We ran r²SCAN on CaMg2Al6O12 in P-6 and found that its energy above hull is 65 meV/atom, its cohesive energy is 6.13 eV/atom and its density is 3.96 g/cm³. We ran r²SCAN on Cs3LiF4 in C2/m and found that its energy above hull is 12 meV/atom, its cohesive energy is 3.82 eV/atom and its density is 4.50 g/cm³. When Sr2YBiO6 in Pn-3 is calculated with r²SCAN, the energy above hull is 32 meV/atom, the cohesive energy is 5.34 eV/atom, the density is 6.29 g/cm³ and the formation energy with spin-orbit coupling is -2.591 eV/atom. We ran r2SCAN+rVV10 on PbHgBr4 in C2/m and found that its energy above hull is 46 meV/atom, its cohesive energy is 2.38 eV/atom, its density is 6.23 g/cm³ and its formation energy with spin-orbit coupling is -0.701 eV/atom.